DFT results

| crystal | space group | functional | remark | result |
|---|---|---|---|---|
| PbGe2Br3Cl3 | #143 | rev-vdW-DF2 | - | magnetic moment 0.00 μB/formula unit |
| AuPd2Er5 | #62 | DFT (r2SCAN) | 4f moments left out | net magnetic moment 0.00 μB/formula unit |
| Sn2Ir2Ba | #129 | DFT-PBE | - | net magnetisation per formula unit 0.00 μ_B |
| Y3SbO7 | #38 | r2SCAN+rVV10 | - | net magnetic moment 0.00 μB/formula unit |
| L12 Fe3Pd | - | r2SCAN+rVV10 | - | net moment 9.18 μB/formula unit |
| Pb2TiNbO6 | P4/mmm | DFT-PBE | - | net magnetic moment 0.00 μB per formula unit |
| FeNi5 | P-62m | DFT (r2SCAN) | another spin order may be lower | net magnetic moment 6.30 μB/formula unit |
| Ti10Ge3Si3 | #189 | DFT (r2SCAN) | - | net moment per formula unit 0.00 μB |
| MnLiF4 | #14 | DFT (r2SCAN) | other calculations of this phase find no net moment | total spin moment per formula unit 4.00 μB |
| Mo3TaSe2S6 | #25 | r2SCAN+rVV10 | - | net magnetic moment 0.00 μB/formula unit |
| Bi8Cd4Sr9Te | #55 | r2SCAN+rVV10 | - | total magnetic moment per formula unit 0.00 μB |
| CdMgK2Br6 | #12 | DFT (r2SCAN) | - | total magnetic moment 0.00 μB/formula unit |
| Lu3B16 | #38 | DFT (r2SCAN) | - | magnetic moment per formula unit 0.00 μB |
| CrNi16Si7O32 | #8 | r2SCAN+U | - | magnetic moment 0.00 μB per formula unit |
| PdNiLiO4 | #74 | r2SCAN+U | - | net magnetic moment 1.00 μB/formula unit |
| Na3SnCl6 | R3 | r2SCAN+rVV10 | - | total magnetic moment 0.00 μB per formula unit |